DFT results

With HSE06, we obtain for Pm2GeCl2 [R-3m] (remark: 4f levels left out) a computed least direct gap of 0.83 eV.
With r²SCAN + spin-orbit coupling, we obtain for Cu6TaNbS8 [P-4m2] a r2SCAN gap with the coupling of 1.84 eV.
Calculations on Sr2Cu2ZnO2S2(001) surface [I4/mmm] (terminated by half a layer of S over Sr, from the bulk band edges) with HSE06 yield a surface ionization energy of 4.95 eV.
With r²SCAN, we obtain for Mg9Si5 [R-3c] a colour CIELAB (L*) of 83, a colour CIELAB (a*) of 0.00, a colour CIELAB (b*) of -4 and a colour CIELAB (C*) of 4.
With r²SCAN + spin-orbit coupling, we obtain for BeSiO3 [Ibam] a valence spin splitting of 0.00 meV, a valence spin splitting coefficient α of 0.00 eV Å, a conduction spin splitting of 0.00 meV and a conduction spin splitting coefficient α of 0.00 eV Å.
Calculations on Ca3WO6(12-32) surface [R-3] with r²SCAN+U yield a surface energy of 1.13 J/m2.
Calculations on Mg2IrCu3 [R-3m] with r²SCAN yield a bulk modulus of 131 GPa.
Calculations on Er6Ni2Sn [Immm] with r²SCAN yield an elastic constant (C44) of 28.2 GPa, an elastic constant (C55) of 27.9 GPa and an elastic constant (C66) of 30.7 GPa.